DFT results

formula, space group, case, theory, remark, result
NaTl3Mn2Cl8, P-3m1, -, r²SCAN+U+rVV10, -, mean local plus induced spin moment per Mn atom 5 Bohr magnetons
V4FeRu3, Pmmm, -, r²SCAN, -, saturation magnetization 0.056 T; spin polarization at EF -45 %
Tm7TiTa8C16, P-1, -, GGA-PBEsol, -, mean atomic volume 12.2 Å3/atom
AsP, P2/m, "sheet, 1 layer", HSE06+D3(BJ), doubtful: this k-mesh is coarse for a metal, conduction band minimum below the vacuum level 3.76 eV
Ba4AuGa, C2/c, -, r²SCAN, -, ρλ figure of merit along the worst transport axis 64.4 ×10⁻¹⁶ Ω m²; transport spin polarization Pt -1 %
neodymium monoantimonide, P4/mmm, -, r²SCAN+rVV10, -, ħω_p 3.97 eV; rms Fermi velocity ⟨v_F²⟩^(1/2) 7.90 ×10⁵ m/s; resistivity–mean free path product (ρλ) 26.6 ×10⁻¹⁶ Ω m²; smallest intraband plasma frequency 2.66 eV; highest plasma frequency ωp in any direction 5.76 eV; ρλ product along the best axis 14.2 ×10⁻¹⁶ Ω m²
dysprosium(III) iodate, P21/c, "point defect Cl_{O}, Wyckoff 4e, x = 0.37, y = 0.66, z = 0.05, equilibrated with the competing phases the compound would decompose into", r²SCAN with HSE06 band edges, -, formation energy E_f of the defect with charge +1 for a Fermi level at the top of the valence band 0.03 eV; formation energy E_f of the defect with charge -1 for a Fermi level at the top of the valence band 5.17 eV
Mg2Pd9Te, P4/mmm, -, r²SCAN, -, dNN(Mg–Pd) 2.76 Å; first-neighbor distance r(Pd–Pd) 2.78 Å; dNN(Pd–Te) 2.81 Å